Simulation summary

According to the learned potential PET-OMATPES, at its own relaxed structure and not DFT's, MnAs2O5 (space group C2, monoclinic) has a MLFF-relaxed volume of 15.99 Å³/atom, an E_form (relaxed and evaluated with an ML potential) of -1.488 eV atom⁻¹ and a ML-potential energy above competing phases at the potential's own optimised structure of 53 meV atom⁻¹. According to a learned potential, which relaxed it where DFT didn't, Na5SiP3 (space group C2/m, monoclinic) has a MLFF-relaxed volume of 20.70 Å³/atom, an E_form (relaxed and evaluated with an ML potential) of -0.478 eV atom⁻¹ and a ML-potential energy above competing phases at the potential's own optimised structure of 30 meV atom⁻¹. According to the learned potential PET-MAD, at its own relaxed structure and not DFT's, ThSI (space group Pmmn) has a MLFF-relaxed volume of 36.85 Å³/atom, an E_form (relaxed and evaluated with an ML potential) of -1.789 eV atom⁻¹ and a ML-potential energy above competing phases at the potential's own optimised structure of 123 meV atom⁻¹. At the a learned potential, which relaxed it where DFT didn't level, Ag7Fe2O2Cl9 (space group Immm) shows a MLFF-relaxed volume of 19.40 Å³/atom, an E_form (relaxed and evaluated with an ML potential) of -0.835 eV atom⁻¹ and a ML-potential energy above competing phases at the potential's own optimised structure of 44 meV atom⁻¹.